First-principles data

| formula | space group | functional | remark | result |
|---|---|---|---|---|
| Cu₄TiSc₃ | P4/mmm | r²SCAN | - | cell volume 130.2 Å³; number of atoms in the cell 8 |
| LaIr2B2 | Fddd | r²SCAN | - | cell volume 613.2 Å³; number of atoms in the cell 40 |
| ZnBe4S5 | I-4 | r²SCAN | - | unit cell volume (Z = 2) 307.0 Å³ |
| rock salt BaO | Fm3̄m | DFT-LDA | - | volume of the unit cell (Z = 4) 162.6 Å³ |
| HfNaK₂OF₅ | I4mm | SevenNet-l3i5 (machine-learned potential) | - | cell volume (Z = 2) 331.3 Å³ |
| TcLiO₂F₄ | P4̄2₁m | r2SCAN+rVV10 | - | volume of the conventional unit cell (16 atoms) 186.2 Å³ |
| IrO₃ | P6₃22 | MACE-MPA-0 (machine-learned potential) | - | cell volume V 87.63 Å³; number of atoms in the cell 8; volume per atom 10.95 Å³ |
| ZnHgTe₂ | R3m | RPBE | - | unit cell volume (hexagonal axes, 12 atoms) 420.1 Å³; volume per atom 35.00 Å³ |
| Ti4CN | P21/c | r²SCAN | - | cell volume V (12 atoms) 152.3 Å³; volume per atom 12.69 Å³ |
| SnCs₂BrClI₄ | I4mm | SevenNet-l3i5+D3(BJ) (machine-learned potential) | - | conventional cell volume (18 atoms) 727.6 Å³ |
| InSrClBr₂ | P2₁/m | r2SCAN+SOC | - | volume of the conventional unit cell 345.2 Å³; number of formula units Z 2 |
| Na6O(CO3)2 | P-3 | GGA-PBE | - | unit cell volume 204.3 Å³; number of atoms in the cell 15 |
| Zn₄CI₄ | I4/mmm | GGA-PBEsol | - | unit-cell volume 390.6 Å³; number of formula units Z 2; volume per atom 21.70 Å³ |
| Ga₃PO₇ | R3m | PET-OMat-S (machine-learned potential) | - | conventional cell volume (hexagonal axes, Z = 3) 380.1 Å³ |
| In₂B₂N₃Sb | Imm2 | PET-OMat-S (machine-learned potential) | - | cell volume V (16 atoms) 308.3 Å³; volume per atom 19.27 Å³ |
| SnNi₂Ag | F4̄3m | RPBE | - | unit cell volume (16 atoms) 248.1 Å³ |
| Ba2PdPH | P21/m | r2SCAN+rVV10 | - | unit cell volume 250.0 Å³; number of formula units Z 2 |
| Ni₃Cl₅Br | Cm | vdW-DF2 | - | unit cell volume (18 atoms) 411.7 Å³ |
| PdBiS | P2₁3 | r²SCAN | - | unit cell volume 255.6 Å³; number of formula units Z 4; volume per atom 21.30 Å³ |
| Pb2SiN4 | I-42d | PET-MAD-S 1.6 (machine-learned potential) | - | unit cell volume (28 atoms) 394.3 Å³ |
| NiSi₂ | I4/mmm | GFN1-xTB (tight binding) | doubtful: it relaxed to a cell whose proportions differ from the given one's by over 8% | unit cell volume (6 atoms) 91.63 Å³ |
| AuAgBr₂ | P2₁/c | GGA-PBE | - | conventional cell volume (Z = 2) 274.2 Å³ |
| LaCdIn5 | P4/mmm | optB88-vdW | - | volume of the conventional unit cell (7 atoms) 198.8 Å³ |
| zinc-blende SnC | F-43m | GGA-PBEsol | - | unit-cell volume 127.1 Å³; number of atoms in the cell 8; volume per atom 15.89 Å³ |